Calculated properties

Compound & Space group & Method & Remark & Total magnetic moment [μB per formula unit] \\
\hline
tetragonal Co4AuSn5 & P4/mmm & PBEsol & another spin order may be lower & 2.13 \\
hexagonal YHSe & P-6m2 & r2SCAN & - & 0.00 \\
BiFeO3 & R3c & PBEsol & not the ground state & 3.19 \\
hexagonal W2Fe3Si & P63/mmc & r2SCAN & - & 7.3 \\
Nb3BrCl7 & Cm & r2SCAN+rVV10 & - & 1.00 \\
hexagonal ZrFe6Sn6 & P6/mmm & r2SCAN+rVV10 & - & 0.00 \\
tetragonal Ga2GeS & I-42d & r2SCAN+rVV10 & - & 0.00 \\
rhombohedral KBa3Ce3PaAs8 & R-3m & r2SCAN & - & 0.00 \\